Simulation summary

When tetragonal intermetallic BaMgAl3 in I-4m2 is calculated with r²SCAN, the ρλ along the c-axis is 33.01 10⁻¹⁶ Ω m². We ran r²SCAN+rVV10 on tetragonal CsAuSe2 (cesium gold selenide) in P4/mbm and found that its number of 5p electrons per cesium atom in filled states is 6.0, its VBM-referenced center of mass of the occupied Cs 5p partial DOS is -8.02 eV, its number of 5d electrons per gold atom in filled states is 9.2, its VBM-referenced center of mass of the occupied Au 5d partial DOS is -4.21 eV, its number of 4p electrons per selenium atom in filled states is 4.7 and its VBM-referenced center of mass of the occupied Se 4p partial DOS is -1.98 eV. When cubic Sr4NiFe3O12 (strontium nickel iron oxide) in Im-3m is calculated with r²SCAN, the MFA critical temperature T_c is 1030 K, the Curie-Weiss temperature θ_CW is 1030 K and the total magnon bandwidth W_mag is 193 meV. When orthorhombic YSc2N3 (yttrium scandium nitride) in Immm (600 K) is calculated with r²SCAN, the a-axis phonon thermal conductivity κ_ph is 6.0 W/m-K, the lattice thermal conductivity along [010] is 5.2 W/m-K and the κ_L along c is 4.6 W/m-K. When amorphous Ga2O3–In2O3–SnO2 (28.2 mol% Ga2O3, 24.4 mol% In2O3, 47.3 mol% SnO2) is calculated with r²SCAN+rVV10 (remark: a learned potential made the glass), the isochoric specific heat capacity from harmonic phonons at 500 K is 0.471 J g⁻¹ K⁻¹ and the isochoric specific heat capacity from harmonic phonons at 600 K is 0.486 J g⁻¹ K⁻¹. When hexagonal Ba2Ir12Si7 (barium iridium silicide) in P-6 is calculated with r²SCAN, the average atomic basin volume of barium from Bader analysis is 20.0 Å^3, the average atomic basin volume of iridium from Bader analysis is 18.8 Å^3 and the average atomic basin volume of silicon from Bader analysis is 9.1 Å^3. We ran r²SCAN+rVV10 on tetragonal Ba4Bi2O (barium bismuth oxide) in I4mm and found that its energy above the convex hull is 0.0 meV/atom, its cohesive energy (E_coh) is 4.14 eV per atom, its ρ is 6.29 g/cm^3 and its SOC-corrected formation energy is -1.715 eV per atom. We ran r²SCAN on orthorhombic Sc3As2Se in Immm and found that its temperature coefficient of resistance (TCR) at 300 K is 0.38 % per K, its electrical resistivity at 77 K is 1.8 uOhm cm, its 8 nm wire resistivity at 300 K along the best of three axes is 29 uOhm cm, its current-weighted electron mean free path at 300 K is 12 nm, its Drude lifetime τ_D at T = 300 K is 17 fs and its Wiedemann–Franz estimate of κ_e at T = 300 K is 44 W/m-K. We ran r²SCAN on Nb3Mo2Ru in P4/mmm and found that its mean atomic volume is 16.4 Å3/atom. When electrons in Nb9O21(PO4) in I-4 is calculated with HSE06 + spin-orbit coupling, the Seebeck coefficient α for a doping density of 1e+18/cm³ at 900 K is -752 μV K⁻¹, the Seebeck coefficient α for a doping density of 1e+19/cm³ at 900 K is -554 μV K⁻¹, the Seebeck coefficient α for a doping density of 1e+20/cm³ at 900 K is -356 μV K⁻¹ and the Seebeck coefficient α for a doping density of 1e+21/cm³ at 900 K is -163 μV K⁻¹. When tetragonal Ba2GeBi5 in I4mm is calculated with r²SCAN+rVV10, the number of 5p electrons per barium atom in filled states is 6.0, the occupied Ba 5p band centre relative to E_F is -14.06 eV, the number of 4s electrons per germanium atom in filled states is 1.8, the occupied Ge 4s band centre relative to E_F is -7.71 eV, the number of 4p electrons per germanium atom in filled states is 2.6 and the occupied Ge 4p band centre relative to E_F is -2.62 eV. When rhombohedral intermetallic AgZnIn2 in R-3m is calculated with r²SCAN, the CIELAB lightness L* is 92, the a* is 0.00, the CIELAB b* is 0.00 and the chroma (C*_ab) is 0.00.